Computed values

Compound	Symmetry	Theory	Remark	Result
AuNiF6	R-3	r2SCAN+U	-	magnetisation 0.12 T
4H-SiC covered by amorphous Hf0.6Mg0.4O1.37N0.15	-	r2SCAN meta-GGA	a learned potential made the glass	insulator density 7.410 g/cm³; insulator's optical permittivity 3.927
AuCu3/6H-SiC(0001) contact	-	r2SCAN with HSE06 band edges	this method failed its lab check	electron barrier 1.34 eV; hole barrier 1.57 eV
Zn2PdMg2	C2/c	r2SCAN meta-GGA	-	nearest neighbours (Pd–Zn) 2.59 Å; nearest neighbours (Mg–Zn) 2.75 Å